When silver tantalate (R-3, No. 148) is calculated with hybrid DFT (HSE06), the calculated band gap is 3.95 eV.
We ran DFT (r2SCAN) on MgFe6Ge4 (R-3m, No. 166) and found that its electrons per atom (filled shells, Fe 3d) is 6.8, its band centre from the Fermi level (filled shells, Fe 3d) is -2.99 eV, its electrons per atom (filled shells, Ge 4s) is 1.5, its band centre from the Fermi level (filled shells, Ge 4s) is -9.68 eV, its electrons per atom (filled shells, Ge 4p) is 3.4 and its band centre from the Fermi level (filled shells, Ge 4p) is -4.24 eV.
We ran DFT (r2SCAN) on the tripotassium hydrogen diselenate(20-1) surface (C2/c, No. 15) (a half layer of H termination above O) and found that its outer atoms move out from slab middle (H) is -0.48 Å.
We ran DFT (r2SCAN) on Li5RuO6 (C2/m) and found that its field gradient Vzz (Ru) is -2.14 ×10²¹ V/m², its field gradient's asymmetry (Ru) is 0.54, its quadrupole coupling size (Ru) is 23.8 MHz and its highest NQR line (Ru) is 6.78 MHz.
When RbUO3Cl (P21/m) is calculated with DFT (r2SCAN), the bulk over shear modulus is 1.66, the longitudinal sound speed is 3.00 km/s, the transverse sound speed is 1.73 km/s, the mean sound speed is 1.92 km/s, the Debye temperature is 207 K and the minimum lattice thermal conductivity is 0.47 W/(m K).
When C14H28N4O18S2V2 (P-1, No. 2) is calculated with r2SCAN+rVV10, the electrons per atom (filled shells, C 2p) is 2.4, the band centre from the valence band top (filled shells, C 2p) is -6.22 eV, the electrons per atom (filled shells, O 2p) is 4.7, the band centre from the valence band top (filled shells, O 2p) is -4.36 eV, the electrons per atom (filled shells, S 3p) is 1.2 and the band centre from the valence band top (filled shells, S 3p) is -7.22 eV.
We ran r2SCAN+U on Mg14TiVO16 (P4/mmm, No. 123) and found that its energy above hull is 49 meV/atom and its density is 3.80 g/cm³.
When Ag2Au5Zn2In (P4/mbm) is calculated with DFT (r2SCAN), the states at the Fermi level is 0.28 per eV per atom.
When Bi6ZnO4(AsO4)4 (P1, No. 1) is calculated with DFT (r2SCAN), the volume is 14.3 Å³/atom.
We ran vdW-DF3-opt2 on the (110) surface of Y3PdAg2 (P4/mmm) (10.0 Å film) and found that its density of states within about 0.2 eV of the Fermi level is 0.842 states/eV per atom.
When Rb2KScF6 (I4/m) is calculated with DFT (r2SCAN), the gap slope with pressure is 136 meV/GPa, the calculated gap slope with log volume is -5.18 eV, the calculated least direct gap slope with log volume is -5.70 eV and the hydrostatic bulk modulus is 38.1 GPa.
When RbCaBr2F (P4/mmm, No. 123) is calculated with r2SCAN+rVV10 shifted to the HSE06 gap, the refractive index at long wavelengths is 1.65, the electronic permittivity is 2.74, the refractive index at 589 nm is 1.68, the birefringence at long wavelengths is 0.053, the birefringence at 589 nm is 0.059 and the Abbe number is 41.
When La2PdZn (Amm2) is calculated with DFT (r2SCAN), the density of states within about 0.2 eV of the Fermi level is 0.979 states/eV per atom, the mean Fermi velocity is 2.643 10⁵ m/s, the Drude plasma energy (mean over directions) is 2.925 eV and the resistivity times mean free path, ρλ (mean over directions) is 19.76 10⁻¹⁶ Ω m².
When Ba2CuAuN (P4/mmm, No. 123) is calculated with r2SCAN+rVV10, the field gradient Vzz (Ba) is -29.4 ×10²¹ V/m², the field gradient's asymmetry (Ba) is 0.47, the quadrupole coupling size (Ba) is 168 MHz, the highest NQR line (Ba) is 86.8 MHz, the field gradient Vzz (Cu) is -8.63 ×10²¹ V/m² and the field gradient's asymmetry (Cu) is 0.00.
We ran DFT (r2SCAN) on Ba3Lu2O7 (I4/mmm, No. 139) and found that its formation energy is -3.00 eV/atom.
We ran r2SCAN+rVV10 on Ba3Al2P4 (C2/c, No. 15) and found that its energy above hull is 12 meV/atom, its cohesive energy is 4.33 eV/atom and its density is 3.94 g/cm³. In the lab, Ba3Al2P4 (orthorhombic) shows a density of 4.042 g/cm³ (200 K, calculated from X-ray cell).
When (NH4)2MgF4 (P21/c, No. 14) is calculated with r2SCAN+rVV10, the shear modulus is 23.6 GPa, the Young's modulus is 61.6 GPa, the Poisson ratio is 0.30, the density is 2.06 g/cm³, the hydrostatic bulk modulus is 50.6 GPa and the universal anisotropy index is 0.98.
We ran PBE0 on a substitutional La impurity at the Zr site complexed with a substitutional Mg impurity at the Hf site (LaZr–MgHf) in ordered Hf0.5Zr0.5O2 (Pc, No. 7) (ordered alloy structure) and found that its binding energy (positive if they attract) (La_Zr(-1) + Mg_Hf(-2) → La_Zr–Mg_Hf(-3)) is -0.19 eV.
We ran DFT (r2SCAN) on Ca2ZnPtO6 (P21/c) and found that its sizes of spin moments (with spin-orbit coupling, Pt) is 0.37 μB, its sizes of spin moments (with spin-orbit coupling, O) is 0.12 μB and its net spin moment (with spin-orbit coupling) is 1.30 μB per formula unit.
When La3Ag4Sn2 (C2/m, No. 12) is calculated with DFT (r2SCAN), the electrons per atom (filled shells, La 5d) is 2.1, the band centre from the Fermi level (filled shells, La 5d) is -2.08 eV, the electrons per atom (filled shells, La 4f) is 0.2, the band centre from the Fermi level (filled shells, La 4f) is -1.40 eV, the electrons per atom (filled shells, Ag 4d) is 9.8 and the band centre from the Fermi level (filled shells, Ag 4d) is -4.91 eV.
We ran HSE06+SOC on electron carriers in zinc(II) chloride (P42/nmc, No. 137) and found that its highest power factor over relaxation time (300 K) is 2.5 ×10¹⁰ W/(m K² s), its highest power factor over relaxation time (600 K) is 7.0 ×10¹⁰ W/(m K² s) and its highest power factor over relaxation time (900 K) is 13 ×10¹⁰ W/(m K² s).
When Y3Ag2Al7 (R-3m, No. 166) is calculated with DFT (r2SCAN), the absorption of a small sphere in water (400 to 700 nm) is 11 μm²/μm³ and the absorption of a small sphere in water (700 to 1350 nm) is 4.1 μm²/μm³.
When B2 cobalt monoaluminide ((111)-plane biaxial strain: +1%) is calculated with DFT (PBEsol), the volume is 11.4 Å³/atom.
We ran DFT (r2SCAN) on SrYbSi4N7 (P63mc, No. 186) and found that its energy above hull is 0.0 meV/atom, its cohesive energy is 5.72 eV/atom, its density is 5.18 g/cm³ and its formation energy with spin-orbit coupling is -1.421 eV/atom.